First-principles data

mBEEF run on Al4Ga2N5P (P3m1) finished: density of electronic states g(E) within roughly 0.4 eV on either side of the Fermi level = 0.036 states/eV per atom
DFT-r2SCAN run on Cr8Al3B (P422), on the lattice of W8Al3B finished: density of electronic states g(E) within roughly 0.4 eV on either side of the Fermi level = 0.787 states/eV per atom
r2SCAN+SOC run on SnZrScC (P-3m1), neutral missing carbon atom (next to 6 Zr), 32-atom cell finished: density of electronic states g(E) within roughly 0.4 eV on either side of the Fermi level = 0.436 states/eV per atom
DFT-PBEsol run on AlZnMg2 (P2_1/m), P21/m order with 0% unlike pairs finished: density of electronic states g(E) within roughly 0.4 eV on either side of the Fermi level = 0.365 states/eV per atom, energy relative to the ordered Amm2 structure = 9.864 meV/atom
DFT-PBEsol run on Cr3Se4 (R-3) finished: density of electronic states g(E) within roughly 0.4 eV on either side of the Fermi level = 0.777 states/eV per atom
DFT-HSE06 run on ScAl2CrN (P4/mmm), on the lattice of CrFe2ScN finished: density of electronic states g(E) within roughly 0.4 eV on either side of the Fermi level = 0.353 states/eV per atom, spin polarization P close to the Fermi level = 8.60 %, largest atomic spin magnetic moment = 3.049 Bohr magnetons
r2SCAN+SOC run on MoN (I4/mmm), on the lattice of CrN finished: density of electronic states g(E) within roughly 0.4 eV on either side of the Fermi level = 0.628 states/eV per atom
DFT (LDA) run on HfZrNi2Ge4 (P4mm), Pt substituting for Ni, 1 in 8 finished: density of electronic states g(E) within roughly 0.4 eV on either side of the Fermi level = 0.611 states/eV per atom
r2SCAN+SOC run on La3Ba5S8 (R-3m), substitutional strontium on the barium site (site 2 of 3), 1 in 10 finished: density of electronic states g(E) within roughly 0.4 eV on either side of the Fermi level = 0.341 states/eV per atom
DFT-r2SCAN run on RuAlTa (Pmma) finished: density of electronic states g(E) within roughly 0.4 eV on either side of the Fermi level = 0.581 states/eV per atom, G_Hill = 80.09 GPa, VRH Young's modulus = 211.3 GPa, polycrystalline Poisson's ratio ν (Hill average) = 0.319, longitudinal wave velocity of the polycrystalline aggregate = 5.221 km/s, polycrystalline transverse sound velocity = 2.690 km/s
DFT-r2SCAN run on InPdPtY (F-43m), substitutional zinc on the platinum site, 1 in 8 finished: density of electronic states g(E) within roughly 0.4 eV on either side of the Fermi level = 0.449 states/eV per atom
AM05 run on Si11C (P3m1) finished: density of electronic states g(E) within roughly 0.4 eV on either side of the Fermi level = 0.078 states/eV per atom
SG4 run on 2H-NbS2, substitutional bromine on the sulfur site, 6.25% Br (remark: doubtful: the cells may differ in a second way, such as a distortion that only some of them made, so their differences needn't come from the stated change) finished: density of electronic states g(E) within roughly 0.4 eV on either side of the Fermi level = 0.580 states/eV per atom
revTPSS run on Al6Pt4RhCu (I4/mmm) finished: density of electronic states g(E) within roughly 0.4 eV on either side of the Fermi level = 0.335 states/eV per atom
r2SCAN+rVV10 run on Sn3TiS4Se4 (Pm), -1.5% uniaxial strain along [010] finished: density of electronic states g(E) within roughly 0.4 eV on either side of the Fermi level = 0.176 states/eV per atom, ΔE vs. the undeformed cell = 1.963 meV/atom, σ (uniaxial, tension positive) = -1.432 GPa
DFT-HSE06 run on Al3AuZr2 (R-3m), neutral antisite aluminum on the gold sublattice, 48-atom cell finished: density of electronic states g(E) within roughly 0.4 eV on either side of the Fermi level = 0.500 states/eV per atom